First-principles data

Within r2SCAN, CuZnO(AsO<sub>4</sub>) (No. 58) (remark: has imaginary modes; without LO-TO splitting) is found to have an ω<sub>max</sub>(Γ) of 924 1/cm.
Within r²SCAN with HSE06 band edges, a Ga-on-Nb antisite (Ga<sub>Nb</sub>) in Sr<sub>2</sub>GaNbO<sub>6</sub> (No. 87) is found to have an unpaired electron number in the q = 0 state of 2, an unpaired electron number in the q = -1 state of 1 and an unpaired electron number in the q = -2 state of 0.00.
Interstitial H in AlTaO4 (C2/m) was studied in DD-RSH-CAM, where its (+/−) CTL above the VBM equals 5.72 eV and its (+/−) CTL below the CBM equals 1.75 eV.
Within r²SCAN+rVV10, LiGa(NH2)4 (P21) is found to have an EFG tensor eigenvalue V<sub>zz</sub> for Li of -0.068 ×10²¹ V/m², a Li-site field-gradient asymmetry parameter of 0.77, a magnitude of e²qQ/h at the Li site of 0.065 MHz, a highest nuclear quadrupole resonance frequency of lithium of 0.036 MHz, an EFG tensor eigenvalue V<sub>zz</sub> for Ga of -1.15 ×10²¹ V/m² and a Ga-site field-gradient asymmetry parameter of 0.82.
Within r2SCAN, La6ZnSi2 (Immm) is found to have an interband part of Im ε(ω) at a photon energy of 0.5 eV of 76, an interband part of Im ε(ω) at a photon energy of 0.75 eV of 49, an interband part of Im ε(ω) at a photon energy of 1 eV of 39, an interband part of Im ε(ω) at a photon energy of 1.25 eV of 35, an interband part of Im ε(ω) at a photon energy of 1.5 eV of 26 and an interband part of Im ε(ω) at a photon energy of 2 eV of 22.
Within r²SCAN+rVV10, LaInTe<sub>2</sub> (No. 166) is found to have a pressure derivative of the band gap of -216 meV/GPa, a theoretical band gap volume deformation potential of 6.55 eV, a theoretical hydrostatic deformation potential of the lowest direct gap (dE/d ln V) of 3.95 eV and a hydrostatic bulk modulus of 30.3 GPa.
an YIr<sub>2</sub>(110)/trigonal SiO<sub>2</sub>(10-10) stack was studied in r²SCAN+rVV10, where its shortest nearest-neighbor distance across the interface equals 2.12 Å.
V3Al2N (P4132) was studied in r2SCAN, where its NN V–N separation equals 2.06 Å and its minimum Al–Al interatomic distance equals 2.44 Å.